DFT results

[r²SCAN] Fe2Pt3 (Fdd2, No. 43): ΔEf = -0.24 eV per atom
[r2SCAN + SOC] CuAs3O8 (C2/m, No. 12), hole-type charge carriers (remark: The undoped crystal's own electrons and holes change the coefficient by 10 μV/K or more up to 10²⁰ per cm³ at 300 K, up to 10²¹ at 600 K and up to 10²¹ at 900 K, and the second set's often at heavier doping and lower temperature too. Those values, of which some even have their sign reversed, hang on the gap, and on giving electrons and holes the same relaxation time. r2SCAN usually makes a gap too narrow. HSE06 gives these bands a gap of 0.96 eV; The holes are so heavy that they may hop rather than move in bands, which the calculation assumes): Seebeck coefficient at room temperature and a carrier concentration of 1e+18 cm⁻³ = -175 μV/K, Seebeck coefficient at room temperature and a carrier concentration of 1e+19 cm⁻³ = -148 μV/K, Seebeck coefficient at room temperature and a carrier concentration of 1e+20 cm⁻³ = 216 μV/K, Seebeck coefficient at room temperature and a carrier concentration of 1e+21 cm⁻³ = 187 μV/K
[r²SCAN] Ti4MoRe5 (P4/mmm, No. 123), (111) slab: vacuum work function = 4.52 eV
[r²SCAN] Na3CrPu2Se6 (C2/m): Cr atomic magnetic moment μ(Cr) = 3.11 μB, Pu atomic magnetic moment μ(Pu) = 4.81 μB
[r²SCAN] Ti4Ge2CO (P-3m1, No. 164): R at λ = 450 nm = 48 %, R at λ = 550 nm = 54 %, R at λ = 633 nm = 54 %, R at λ = 650 nm = 55 %
[r²SCAN] NiPt4Cu (P4/mmm, No. 123): density of states at the Fermi level with spin-orbit coupling = 0.75 per eV per atom, cohesive energy including spin-orbit coupling = 4.95 eV per atom
[GFN1-xTB (tight binding)] B3N2As (R32, No. 155) (remark: doubtful: it relaxed to a cell whose proportions differ from the given one's by over 8%): volume per atom = 12.0 Å^3/atom
[r²SCAN] LaS2 (Pnma): electron Fröhlich parameter αe = 1.11, polaron binding energy E_pol (electron) = 36 meV, m*_pol (electron) = 0.54 m_e, average LO phonon energy = 32 meV
[r²SCAN] AgSbO3 (P-1, No. 2): net spin moment = 0.00 μ_B/atom
[r2SCAN with HSE06 band edges] WC on 3C-SiC(110) (remark: this method failed its lab check): n-type Schottky barrier height = 0.61 eV, p-type Schottky barrier height = 1.62 eV [experiment: WC on SiC: Schottky barrier for electrons = 0.89 eV (n-type, CVD WC), Schottky barrier for holes = 1.81 eV (p-type, CVD WC)]
[HSE] CsRu(NH3)6(ClO4)2Cl2 (R-3, No. 148): calculated band-gap energy = 2.77 eV
[r²SCAN] FrNa3Li12Ge4O16 (I4/m, No. 87): dNN(Ge–O) = 1.75 Å, dNN(Li–O) = 1.89 Å, dNN(Na–O) = 2.54 Å, dNN(Fr–O) = 3.01 Å
[r²SCAN] Sr2CaRuO6 (I4/m, No. 87) (remark: has imaginary modes; may be too low, without LO-TO splitting): phonon cut-off frequency ν_max = 752 cm^-1
[HSE] BiPtO3 (P21/m, No. 11): calculated smallest direct gap = 1.97 eV, calculated Eg (with SOC) = 1.70 eV, calculated direct gap Eg,dir with spin-orbit coupling included = 1.81 eV
[r2SCAN with HSE06 band edges] K2LiGaF6 (Fm-3m, No. 225), fluorine self-interstitial: (0/1+) donor level above the valence band = 1.48 eV, (0/1+) donor level below the conduction band = 7.55 eV, (1−/0) acceptor level above the valence band = 3.58 eV, (1−/0) acceptor level below the conduction band = 5.45 eV
[r2SCAN+U] RaV(PO4)2 (C2/m): DOS effective mass md* of the conduction band = 8.7 m_e, effective density of states in the conduction band at room temperature = 6.5e+20 cm^-3, energy distance to the next-lowest conduction band with the same spin orientation = 0.12 eV, hole effective mass = 9.0 m_e, effective hole mass for density of states calculations = 13 m_e, effective DOS Nv (T = 300 K) = 1.1e+21 cm^-3
[r²SCAN] Ti2NbSb2 (Cmc21, No. 36): Nb-site Vzz = -2.14 ×10²¹ V/m², quadrupole asymmetry parameter for niobium = 0.54, Nb quadrupolar coupling magnitude = 16.6 MHz, highest Nb NQR frequency = 2.70 MHz
[dielectric-dependent PBE0] a-Si0.9Ta0.1O1.49N0.37 on GaN (remark: a learned potential made the glass): calculated Eg,ins = 7.043 eV
[r²SCAN] Y5Mg24 (I-43m, No. 217): bulk modulus under hydrostatic loading = 41.2 GPa
[r2SCAN+rVV10] LiSrIBr2 (P21/m): energy above the convex hull = 72 meV per atom, crystal binding energy relative to isolated atoms = 3.55 eV per atom, ρ = 3.55 g/cm³, spin-orbit-corrected formation energy per atom = -1.942 eV per atom
[r2SCAN with HSE06 band edges] Y3Ge5 on GaN(000-1) (remark: this method failed its lab check): n-type Schottky barrier height = 0.69 eV, p-type Schottky barrier height = 2.46 eV
[r2SCAN+rVV10] SnRu2Se4 (Pnma, No. 62): ρ = 7.17 g/cm³, decomposition energy (negative if stable) = 265 meV per atom, crystal binding energy relative to isolated atoms = 4.19 eV per atom
[r2SCAN+rVV10] C9H17B9FeO2 (P-1, No. 2): electron effective mass = 13.00 m_e
[r2SCAN+rVV10] non-crystalline In29.8Mg12.8O57.4 (remark: a learned potential made the glass; this method failed its lab check; its conductivities tend to be low): Allen–Feldman thermal conductivity κAF at T = 100 K = 0.433 W/(m·K), Allen–Feldman thermal conductivity κAF at T = 150 K = 0.587 W/(m·K), Allen–Feldman thermal conductivity κAF at T = 200 K = 0.697 W/(m·K), Allen–Feldman thermal conductivity κAF at T = 250 K = 0.773 W/(m·K), Allen–Feldman thermal conductivity κAF at T = 400 K = 0.886 W/(m·K), Allen–Feldman thermal conductivity κAF at T = 500 K = 0.919 W/(m·K)